First-principles data

We ran DFT (r2SCAN) on a (11-23) slab of rhombohedral V$_3$N$_2$ (R-3c, No. 167) and found that its work function φ is 4.29 eV.